Within r²SCAN, orthorhombic CuInHfTe$_2$S (space group No. 63) is found to have a quadrupole coupling size (In) of 107 MHz, a highest NQR line (In) of 17.8 MHz, a field gradient Vzz (Hf) of -6.91 ×10²¹ V/m², a field gradient's asymmetry (Hf) of 0.19, a quadrupole coupling size (Hf) of 563 MHz and a highest NQR line (Hf) of 120 MHz.

monoclinic C$_7$H$_5$ONS (space group No. 4) was studied in r²SCAN+rVV10, where its quadrupole coupling size (N) equals 3.05 MHz, its highest NQR line (N) equals 2.55 MHz, its field gradient Vzz (S) equals 20.5 ×10²¹ V/m², its field gradient's asymmetry (S) equals 0.70, its quadrupole coupling size (S) equals 34.4 MHz and its highest NQR line (S) equals 18.5 MHz.

Within r²SCAN, hexagonal Nb$_2$Mn$_3$Fe (space group No. 194) is found to have a quadrupole coupling size (Mn) of 15.7 MHz, a highest NQR line (Mn) of 4.36 MHz, a field gradient Vzz (Fe) of -4.44 ×10²¹ V/m² and a field gradient's asymmetry (Fe) of 0.10.

ThCr2Si2-type SrCo$_2$P$_2$ was studied in r²SCAN, where its quadrupole coupling size (Co) equals 15.2 MHz, its highest NQR line (Co) equals 3.26 MHz, its field gradient Vzz (P) equals 0.66 ×10²¹ V/m² and its field gradient's asymmetry (P) equals 0.00.

Within r²SCAN, hexagonal MnAuGa (space group No. 187) is found to have a quadrupole coupling size (Ga) of 38.7 MHz and a highest NQR line (Ga) of 19.4 MHz.

Within r²SCAN, hexagonal Mg$_2$PdGa (space group No. 194) is found to have a quadrupole coupling size (Ga) of 54.8 MHz and a highest NQR line (Ga) of 27.4 MHz.

Within r²SCAN, orthorhombic CaZrF$_6$ (calcium hexafluorozirconate) (space group No. 67) is found to have a quadrupole coupling size (Zr) of 41.5 MHz and a highest NQR line (Zr) of 12.3 MHz.

Ag8Ga2Al (space group C2/m) was studied in r²SCAN, where its quadrupole coupling size (Al) equals 0.745 MHz and its highest NQR line (Al) equals 0.204 MHz.